Calculated properties

r2SCAN run on Sr2Pd4AuSb3 [P-4m2] finished: interband ε2 (3 eV) = 6.5, interband ε2 (5 eV) = 6.3